{"formula": "CaF2", "sg": "Fm-3m", "case": "Sc on Ca's site", "xc": "HSE", "emission width at 300 K (hole capture at charge 0) [eV]": 0.81}
{"formula": "LaRh₆Ge₄", "sg": "#187", "case": "(101̄1) surface plane", "xc": "r²SCAN", "surface energy [J/m2]": 1.73}
{"formula": "CrNi6Zn", "sg": "P4/mmm", "xc": "r²SCAN", "net moment [μB/atom]": 0.07}
{"formula": "Y₂RhIr₃", "sg": "#166", "xc": "r²SCAN", "states at the Fermi level [per eV per atom]": 0.52}
{"formula": "Ba₈Bi₅Sb", "sg": "#82", "xc": "r²SCAN+rVV10", "energy of formation [eV/atom]": -1.19}
{"formula": "CaTlInPbBr6", "sg": "R3", "xc": "r²SCAN", "volume [Å³/atom]": 37.0}
{"formula": "melt-quenched amorphous silicon-nitrogen-oxygen (36.4 at.% Si, 18.2 at.% N and 45.5 at.% O)", "case": "Sn dopant on a Si site (Sn_Si), mean of the individual site values", "xc": "HSE", "remark": "this method failed its lab check in oxides; a learned potential made the glass; HSE06 spreads holes too much in silica", "transition level above valence band (0/-1) [eV]": 3.51, "transition level below conduction band (0/-1) [eV]": 1.95, "transition level above valence band (-1/-2) [eV]": 3.22, "transition level below conduction band (-1/-2) [eV]": 2.24, "transition level above valence band (0/-2) [eV]": 3.36, "transition level below conduction band (0/-2) [eV]": 2.09}
{"formula": "Sc₅Se₇", "sg": "#12", "xc": "r²SCAN", "energy of formation [eV/atom]": -1.90}
{"formula": "BiClF₈", "sg": "#2", "xc": "HSE06+D3", "theoretical least direct gap [eV]": 4.60, "density [g/cm³]": 4.15, "energy above competing phases [meV/atom]": -18}
{"formula": "Si₄C₃Ge", "sg": "#25", "case": "6 GPa", "xc": "HSE", "remark": "doubtful: the cell isn't fully relaxed", "lowest optical phonon at the zone centre (negative if imaginary) [cm⁻¹]": 146.8}
{"formula": "chalcopyrite MgSnAs₂", "sg": "#122", "xc": "r²SCAN, without spin-orbit coupling, averaged at 300 K, over all directions", "mean hole mass [mₑ]": 0.51}
{"formula": "Ca₂BiF", "sg": "#14", "case": "O dopant on a Bi site (O_Bi)", "xc": "r²SCAN+rVV10 with HSE06 band edges", "zero phonon line (hole capture at charge 0) [eV]": 1.00, "relaxation energy (hole capture at charge 0) [eV]": 0.40, "mean phonon energy (hole capture at charge 0) [meV]": 24, "lower bound on the Huang Rhys factor (hole capture at charge 0)": 16.6, "classical barrier to nonradiative capture (hole capture at charge 0) [eV]": 0.22, "emission peak if radiative (hole capture at charge 0) [eV]": 0.60}
{"formula": "YCoRuB₂", "sg": "#119", "xc": "r²SCAN", "electrons per atom (filled shells, Y 4d)": 1.9, "band centre from the Fermi level (filled shells, Y 4d) [eV]": -2.91, "electrons per atom (filled shells, Co 3d)": 7.9, "band centre from the Fermi level (filled shells, Co 3d) [eV]": -1.83, "electrons per atom (filled shells, Ru 4d)": 7.3, "band centre from the Fermi level (filled shells, Ru 4d) [eV]": -3.37}
{"formula": "Tb₄CoCd", "sg": "#216", "xc": "r²SCAN", "electrons per atom (filled shells, Tb 5d)": 2.3, "band centre from the Fermi level (filled shells, Tb 5d) [eV]": -1.35, "electrons per atom (filled shells, Co 3d)": 8.0, "band centre from the Fermi level (filled shells, Co 3d) [eV]": -1.44, "electrons per atom (filled shells, Cd 4d)": 9.9, "band centre from the Fermi level (filled shells, Cd 4d) [eV]": -8.90}
{"formula": "Sc2O2S", "sg": "P-3m1", "xc": "LAK", "remark": "doubtful", "hole mass (harmonic mean over directions) [m_e]": 0.819}
{"formula": "Heusler ScPt₂In", "case": "(110) surface plane", "xc": "r²SCAN", "work function [eV]": 4.16}
{"formula": "Sr₂Ir₃PtSi₄", "sg": "#115", "xc": "r²SCAN", "states at the Fermi level [per eV per atom]": 0.53}
{"formula": "Hf₂TiRh₃", "sg": "#71", "xc": "r²SCAN", "volume [Å³/atom]": 16.7}
{"formula": "Ru₅Mo₃", "sg": "#123", "case": "keeping the W₅Mo₃ lattice", "xc": "r²SCAN", "mean distance to the nearest neighbour [Å]": 2.617, "mean distance from the Ru site to its 8 nearest neighbours [Å]": 2.787}
{"formula": "K3Ag2Zr4F23", "sg": "P21/c", "xc": "r²SCAN shifted to the HSE06 gap", "refractive index at long wavelengths": 1.57, "electronic permittivity": 2.46, "refractive index at 589 nm": 1.59, "birefringence at long wavelengths": 0.080, "birefringence at 589 nm": 0.090, "Abbe number": 34}
{"formula": "HoScO₂Se", "sg": "#11", "xc": "r²SCAN", "remark": "4f levels left out", "energy above hull [meV/atom]": 0.0, "density [g/cm³]": 6.29}
{"formula": "Ti₃W(PO₄)₆", "sg": "#146", "case": "F dopant on an O site (F_O), Wyckoff site 9b, x = 0.02, y = 0.82, z = 0.05, growth conditions minimizing the defect formation energy", "xc": "r²SCAN with HSE06 band edges", "remark": "further charges may be stable", "formation energy with Fermi level at valence band top (charge +1) [eV]": -2.07, "formation energy with Fermi level at valence band top (charge 0) [eV]": 0.76}
{"formula": "Ag₂CdSnTe₄", "sg": "#121", "xc": "r²SCAN+rVV10", "rms displacement along one axis at 0 K (Ag) [Å]": 0.056, "rms displacement along one axis at 0 K (Cd) [Å]": 0.050, "rms displacement along one axis at 0 K (Sn) [Å]": 0.042, "rms displacement along one axis at 0 K (Te) [Å]": 0.044}
{"formula": "Ba₃Fe₂PbSe₉", "sg": "#164", "xc": "GGA-PBEsol", "density [g/cm³]": 5.939, "mean distance to the nearest neighbour [Å]": 2.628, "lattice constant a [Å]": 6.706, "lattice constant c [Å]": 10.35, "mean distance from the Se site to its first shell of neighbours [Å]": 2.437}
{"formula": "chalcopyrite ZnGeP2", "sg": "I-42d", "xc": "r²SCAN", "band gap's slope at 300 K (by thermal expansion) [meV/K]": 0.02, "band gap's zero point shift (by thermal expansion) [meV]": 7, "band gap's shift at 300 K (by thermal expansion) [meV]": 10}
{"formula": "zinc-blende AlAs", "xc": "rVV10", "elastic constant C33 [GPa]": 101, "elastic constant C44 [GPa]": 51.2, "elastic constant C66 [GPa]": 51.2, "experimental value": "C44 = 57.2 GPa (zinc blende, 300 K)"}
{"formula": "K₃Hg₂CdF₉", "sg": "#164", "xc": "r²SCAN", "mean Bader charge (K) [e]": 0.92, "mean Bader charge (Hg) [e]": 1.31, "mean Bader charge (Cd) [e]": 1.51, "mean Bader charge (F) [e]": -0.77}
{"formula": "TcBe₄Si", "sg": "#216", "xc": "r²SCAN", "energy of formation [eV/atom]": -0.24}
{"formula": "MgZr₂O₅", "sg": "#63", "xc": "r²SCAN", "lattice thermal conductivity in its best direction at 300 K by the Boltzmann equation in r2SCAN [W/(m K)]": 10.33}
{"formula": "full-Heusler Rh₂HfIn", "xc": "r²SCAN", "remark": "the magnetic order is undecided", "net moment [μB/atom]": 0.12}
{"formula": "In₀.₉₃₇₅Ga₀.₀₆₂₅As₀.₅P₀.₅/InP, (001) orientation, at the in-plane lattice constant of InP", "xc": "HSE06 with spin–orbit coupling", "electron barrier from the first layer into the second [eV]": 0.232, "hole barrier from the first layer into the second [eV]": 0.298, "theoretical first layer's gap [eV]": 0.854, "theoretical second layer's gap [eV]": 1.384}
{"formula": "RhAsO₄", "sg": "#109", "case": "p-type conduction", "xc": "HSE06 with spin–orbit coupling", "Seebeck coefficient at 900 K (doping 1e+18 per cm³) [μV/K]": 828, "Seebeck coefficient at 900 K (doping 1e+19 per cm³) [μV/K]": 641, "Seebeck coefficient at 900 K (doping 1e+20 per cm³) [μV/K]": 443, "Seebeck coefficient at 900 K (doping 1e+21 per cm³) [μV/K]": 248}